Q: What does r²SCAN give for SrLaMg<sub>2</sub> (space group Fm-3m)?
A: The plasma frequency is 3.49 eV, the rms Fermi velocity is 4.25 ×10⁵ m/s and the resistivity times mean free path is 17.8 ×10⁻¹⁶ Ω m².

Q: What does r2SCAN+rVV10 give for Zr<sub>2</sub>Te<sub>2</sub>Se (space group P-3m1)?
A: The interband ε2 (3 eV) is 15 and the interband ε2 (5 eV) is 6.4.

Q: What does r2SCAN+rVV10 give for BaAuF (space group Cmcm)?
A: The sunlight absorbed by an opaque piece is 71 %, the width of hyperbolic range is 0.00 eV and the mean interband ε2 from 800 to 2500 nm is 0.43.

Q: What does HSE06 give for antisite Mg on the Ni sublattice in La<sub>2</sub>MgNiO<sub>6</sub> (space group R-3) (remark: further charges may be stable)?
A: The transition level above valence band (0/-2) is 0.79 eV and the transition level below conduction band (0/-2) is 1.89 eV.

Task: estimate the r2SCAN with spin–orbit coupling result for inverse Heusler Fe<sub>2</sub>RuSi.
Answer: orbital moments (spins along a, Ru) 0.002 μB

Q: What does r²SCAN give for MgAuZn<sub>4</sub> (space group Cmcm)?
A: The unscreened plasma energy of free electrons is 7.06 eV, the least unscreened plasma energy over polarisations is 6.52 eV, the lowest plasmon is 11.75 eV, the plasmonic quality −ε1/ε2 at 633 nm is 1.1, the sunlight absorbed by an opaque piece is 18 % and the daylight through a 10 nm film is 17 %.

Task: estimate the r²SCAN result for La6GeTe3S2 (space group C2/m) (-1.2% uniaxial strain along [010]).
Answer: volume 31 Å³/atom

Task: estimate the r2SCAN+rVV10 result for NaAg<sub>2</sub>Cl<sub>5</sub> (space group Cmcm).
Answer: mean Bader basin volume (Na) 9.6 Å³, mean Bader basin volume (Ag) 16.9 Å³ and mean Bader basin volume (Cl) 29.4 Å³